- SrPtTeO6 (#149): DFT-PBEsol lowest optical phonon at the zone centre (negative if imaginary) 123.6 cm⁻¹, mean electronic relative permittivity 4.476, long-wavelength refractive index (mean over directions) 2.116, birefringence (extraordinary less ordinary index) -0.443
- Ti2V3Ni (#166): MACE-MPA-0 (machine-learned potential) lowest optical phonon at the zone centre (negative if imaginary) 86.17 cm⁻¹
- Be2Cd2HgS5 (#160): DFT-r2SCAN lowest optical phonon at the zone centre (negative if imaginary) 15.14 cm⁻¹
- K2TiRuC6 (Fm-3m): DFT-PBEsol lowest optical phonon at the zone centre (negative if imaginary) -152.0 cm⁻¹
- Pb2S3 (#12): r2SCAN+rVV10 lowest optical phonon at the zone centre (negative if imaginary) 32.41 cm⁻¹
- InAl2NAs2 (#8), P = 4 GPa: DFT-r2SCAN lowest optical phonon at the zone centre (negative if imaginary) 67.02 cm⁻¹
- In3GaP2Sb2 (R3m): DFT-PBEsol lowest optical phonon at the zone centre (negative if imaginary) 29.50 cm⁻¹
- KRhF6 (#148): DFT-PBEsol lowest optical phonon at the zone centre (negative if imaginary) 45.02 cm⁻¹
- 3R-niobium diselenide, (0001) in-plane biaxial strain of +0.5%: BEEF-vdW lowest optical phonon at the zone centre (negative if imaginary) 122.7 cm⁻¹
- InGa3AlAs5 (Imm2): DFT-PBEsol lowest optical phonon at the zone centre (negative if imaginary) 48.00 cm⁻¹, mean lattice thermal conductivity at 300 K 16.50 W/(m K), mean lattice thermal conductivity at 300 K with a single isotope of each element 16.64 W/(m K)
- Al4PSb3 (P-4m2): DFT-r2SCAN lowest optical phonon at the zone centre (negative if imaginary) 63.73 cm⁻¹, mean lattice thermal conductivity at 300 K 30.86 W/(m K), lattice thermal conductivity across the c axis at 300 K 33.96 W/(m K), lattice thermal conductivity along the c axis at 300 K 24.67 W/(m K), mean lattice thermal conductivity at 300 K with a single isotope of each element 31.62 W/(m K)
- TlCdFBr2 (#11), (001) in-plane biaxial strain of +0.5%: r2SCAN+rVV10 lowest optical phonon at the zone centre (negative if imaginary) 35.98 cm⁻¹
- Hf2VMo2 (#166), +1.2% axial strain in the [11-20] direction: DFT-PBEsol lowest optical phonon at the zone centre (negative if imaginary) 123.2 cm⁻¹
- strontium telluride (#194): PET-MAD-S 1.6 (machine-learned potential) lowest optical phonon at the zone centre (negative if imaginary) 80.40 cm⁻¹
- orthorhombic bismuth metasilicate (#36): DFT-r2SCAN lowest optical phonon at the zone centre (negative if imaginary) 55.48 cm⁻¹, mean electronic relative permittivity 4.551, long-wavelength refractive index (mean over directions) 2.133
- HgCdSSe (#160): PET-MAD-S 1.6 (machine-learned potential) lowest optical phonon at the zone centre (negative if imaginary) 27.33 cm⁻¹, mean lattice thermal conductivity at 300 K 1.183 W/(m K), lattice thermal conductivity across the c axis at 300 K 1.319 W/(m K), lattice thermal conductivity along the c axis at 300 K 0.911 W/(m K), mean lattice thermal conductivity at 300 K with a single isotope of each element 1.191 W/(m K)